Simulation summary

Q: What does PBEsol give for Ag₂CdGeSe₂S₂ (space group P1, #1)?
A: The unit-cell volume (8 atoms) is 191.1 Å³ and the volume per atom is 23.88 Å³.

Task: estimate the PBEsol result for K₂PbCuBr₆ (space group Fm3̄m, #225).
Answer: unit cell volume 1258 Å³, number of atoms in the cell 40 and volume per atom 31.44 Å³

Task: estimate the PBE result for zirconium(IV) fluoride (ZrF₄) (space group Im3̄m, #229).
Answer: conventional cell volume (30 atoms) 599.4 Å³

Task: estimate the WC result for CuAgGa₄As₂Te₄ (space group C222, #21).
Answer: volume of the unit cell 643.8 Å³ and number of atoms in the cell 24

Q: What does PET-MAD-S 1.6 (machine-learned potential) give for CsLiPdH₂ (space group I4mm, #107)?
A: The cell volume (Z = 2) is 198.4 Å³.

Task: estimate the PBEsol result for Cd₃S₂Te (space group P3m1, #156).
Answer: cell volume V (Z = 1) 166.3 Å³ and volume per atom 27.71 Å³

Q: What does LDA give for γ-trigermanium tetranitride (space group Fd3̄m, #227)?
A: The unit cell volume (56 atoms) is 548.6 Å³.

Task: estimate the HSE06 result for corundum-type dititanium trioxide (space group R3̄c, #167).
Answer: conventional cell volume (hexagonal axes) 315.9 Å³, number of formula units Z 6 and volume per atom 10.53 Å³

Q: What does PBEsol give for SrCd2YTe4 (space group P2/m)?
A: The unit-cell volume is 244.8 Å³, the number of formula units Z is 1 and the volume per atom is 30.60 Å³.

Task: estimate the r2SCAN+rVV10 result for HgInS (space group C2/m, #12).
Answer: unit cell volume 332.0 Å³ and number of atoms in the cell 12

Task: estimate the r2SCAN result for RbAgTe (space group Pmma, #51).
Answer: volume of the unit cell 226.3 Å³ and number of atoms in the cell 6

Task: estimate the LDA result for Ag (space group Fm-3m).
Answer: volume of the unit cell 64.17 Å³ and number of atoms in the cell 4